First-principles data

Ti5SiB2 (I4/mcm) / r²SCAN / enthalpy of formation -0.7 eV atom⁻¹
Mn₂OF₃ (#62) / r2SCAN+U / enthalpy of formation -2.6 eV atom⁻¹
RbKLi2S2 (P4mm) / GGA-PBEsol / enthalpy of formation -1.2 eV atom⁻¹
BiScO₄ (#13) / r2SCAN+rVV10 / enthalpy of formation -2.2 eV atom⁻¹
La₂PdZn₃ (#25) / r²SCAN / enthalpy of formation -0.5 eV atom⁻¹
Be2SnGeSb2As2 (C2) / r²SCAN / enthalpy of formation -0.1 eV atom⁻¹
Sr₃MgFe₂O₉ (#156) / HSE / enthalpy of formation -2.1 eV atom⁻¹
ordered MgSe₀.₁₂₅Te₀.₈₇₅ (#25) / GGA-PBEsol / enthalpy of formation -0.9 eV atom⁻¹
TaCo2Al (Fm-3m) / SevenNet-l3i5 (machine-learned potential) / enthalpy of formation -0.5 eV atom⁻¹
Ba₄SrAu₂S₂O₆ (#12) / r²SCAN / enthalpy of formation -1.9 eV atom⁻¹
MgSnPAs (#24) / HSE / enthalpy of formation -0.4 eV atom⁻¹
ordered Ge₀.₈₇₅Si₀.₁₂₅ (#8) / vdW-DF3-opt1 / enthalpy of formation 0.0 eV atom⁻¹